DFT results

AgLi2N in P4/mmm was studied in SevenNet-0 (machine-learned potential), where its unit cell volume (4 atoms) equals 66.83 Å³.
Within PBEsol, antiperovskite Lu3AlC in Pm-3m is found to have a cell volume (Z = 1) of 103.0 Å³ and a volume per atom of 20.59 Å³.
Within PBEsol, Ti8Mg6N7 in P-3m1 is found to have a unit cell volume of 272.4 Å³ and a number of atoms in the cell of 21.
TmTe2 in P4/nmm was studied in r²SCAN+rVV10, where its unit cell volume (6 atoms) equals 167.8 Å³ and its volume per atom equals 27.97 Å³.
Within r2SCAN, AcHO in P4/nmm is found to have a volume of the unit cell (Z = 2) of 108.6 Å³.
Within r²SCAN+rVV10, C18H10Cl2N2O4 in P21/c is found to have a conventional cell volume (72 atoms) of 707.8 Å³.
Within HSE12, Mo2TaSiC4 in P3m1 is found to have a unit cell volume of 96.36 Å³, a number of atoms in the cell of 8 and a volume per atom of 12.05 Å³.
scandium aluminate in Cc was studied in BLYP, where its cell volume equals 302.4 Å³ and its number of formula units Z equals 4.